Computed values

According to r²SCAN, ZnO(101̄0) contacted by Ti₃Au has an interfacial energy σ of -3.20 J/m2.